Simulation summary

r2SCAN+U, harmonic, at constant volume gives A-site-ordered perovskite CaCu3Mn4O12 a harmonic heat capacity at 298 K by r2SCAN+U of 370 J/(mol K). a learned potential, harmonic, on a structure that the potential relaxed and DFT didn't gives Ca2PdPt2Be in C2/m (element: Be) a ratio of the lowest phonon gap's upper edge to its lower (1 if there is no gap) by a learned potential of 1.17, a zero-point energy by a learned potential of 32.7 meV per atom, a vibrational entropy at 298 K by a learned potential of 201.0 J/(mol K), a mean frequency of Be's vibrations by a learned potential of 320 cm⁻¹ and a root-mean-square displacement of Be along one axis at 298 K by a learned potential of 0.107 Å. DFT (PBEsol) gives Cs4HF3 in Pm-3m a mean electronic relative permittivity of 2.681, a mean linear thermal expansion coefficient at 300 K of 38.38 10⁻⁶/K, a mean Grüneisen parameter at 300 K of 1.742, a heat capacity at constant pressure at 300 K of 194.56 J/(mol K), an entropy at 298.15 K of 351.20 J/(mol K) and a long-wavelength refractive index (mean over directions) of 1.637. PET-OMAD-S (machine-learned potential) gives Nb2Fe2SbAs in P-4m2 a mean linear thermal expansion coefficient at 300 K of 7.308 10⁻⁶/K, a mean Grüneisen parameter at 300 K of 1.593, a heat capacity at constant pressure at 300 K of 138.72 J/(mol K) and an entropy at 298.15 K of 167.22 J/(mol K). PBEsol, harmonic predicts that SrIn2Ga2 in I4/mmm (element: Sr) has a ratio of the lowest phonon gap's upper edge to its lower (1 if there is no gap) by PBEsol of 1.37, a zero-point energy by PBEsol of 20.1 meV per atom, a vibrational entropy at 298 K by PBEsol of 221.0 J/(mol K), a mean frequency of Sr's vibrations by PBEsol of 83 cm⁻¹, a mean force constant of Sr by PBEsol of 38 N/m and a root-mean-square displacement of Sr along one axis at 0 K by PBEsol of 0.0499 Å. PET-OMAD-S (machine-learned potential) predicts that collapsed tetragonal CaFe2As2 in I4/mmm has a lowest optical phonon at the zone centre (negative if imaginary) of 152.5 cm⁻¹, a mean linear thermal expansion coefficient at 300 K of 14.18 10⁻⁶/K, a mean Grüneisen parameter at 300 K of 1.656, a heat capacity at constant pressure at 300 K of 116.05 J/(mol K) and an entropy at 298.15 K of 141.45 J/(mol K). DFT (PBEsol) predicts that CaNi2P2 in I4/mmm has a lowest optical phonon at the zone centre (negative if imaginary) of 139.0 cm⁻¹, a mean linear thermal expansion coefficient at 300 K of 12.79 10⁻⁶/K, a mean Grüneisen parameter at 300 K of 1.860, a heat capacity at constant pressure at 300 K of 115.20 J/(mol K) and an entropy at 298.15 K of 129.35 J/(mol K). PBEsol, harmonic predicts that LiRu3Si2 in I4/mmm has a ratio of the lowest phonon gap's upper edge to its lower (1 if there is no gap) by PBEsol of 1.19, a zero-point energy by PBEsol of 50.4 meV per atom, a vibrational entropy at 298 K by PBEsol of 141.0 J/(mol K) and a harmonic heat capacity at 298 K by PBEsol of 127.2 J/(mol K).